crystal  symmetry  functional  result
9R-BaGeO3  R-3m  Boltzmann equation in r²SCAN  Wigner coherence term as a fraction of the total lattice thermal conductivity at 300 K (r2SCAN, Boltzmann transport) 7.14 %; κph anisotropy (most conductive over least conductive direction) at T = 300 K in r2SCAN 1.03; r2SCAN phonon thermal conductivity κph in the direction of poorest heat conduction at 300 K 5.05 W/(m K); mode-averaged phonon linewidth normalized by frequency at 300 K with the r2SCAN meta-GGA 2.2 %; κl,avg (300 K, phonon BTE, r2SCAN) 5.09 W/(m K)
LiInSnO4  Imma  Boltzmann equation in r²SCAN  Wigner coherence term as a fraction of the total lattice thermal conductivity at 300 K (r2SCAN, Boltzmann transport) 3.94 %; max/min LTC anisotropy at 300 K (DFT-r2SCAN + BTE) 1.41; minimum over directions of the lattice thermal conductivity κl at 300 K from r2SCAN Boltzmann transport 7.67 W/(m K); mean phonon Γ/ω at 300 K (r2SCAN BTE) 2.57 %; orientationally averaged κ_lat at 300 K from r2SCAN 9.1 W/(m K)
ZrWRe2N6  Ama2  Boltzmann equation in r²SCAN  Wigner coherence term as a fraction of the total lattice thermal conductivity at 300 K (r2SCAN, Boltzmann transport) 0.35 %; mean phonon Γ/ω at 300 K (r2SCAN BTE) 0.26 %
Y3AlO6  Cmc21  Boltzmann equation in r²SCAN  Wigner coherence term as a fraction of the total lattice thermal conductivity at 300 K (r2SCAN, Boltzmann transport) 8.48 %; mean phonon Γ/ω at 300 K (r2SCAN BTE) 1.81 %